crystal & space group & case & theory & result \\
\hline
F-43m CdSe(110) on Ia-3 Y2O3(110) & - & - & r2SCAN+rVV10 with HSE06 band edges & barrier height for holes going from CdSe to Y2O3 1.21 eV; barrier height for electrons going from Y2O3 to CdSe -3.08 eV \\
BaAu & Fm-3m, no. 225 & - & r2SCAN & crystallographic density D_x 7.54 g/cc; cohesive energy (E_coh) 3.49 eV/atom; DOS at E_F 0.637 per eV per atom \\
C6H22CuN4O8 & P-1, no. 2 & - & r2SCAN+rVV10 & energy above the convex hull 83 meV atom⁻¹; cohesive energy (E_coh) 4.15 eV/atom; crystallographic density D_x 1.85 g/cc \\
Mn2Ga5 & P4/mbm & (110) surface, ending in MnGa2 over 2 Ga & r2SCAN & E_vac − E_F 4.41 eV \\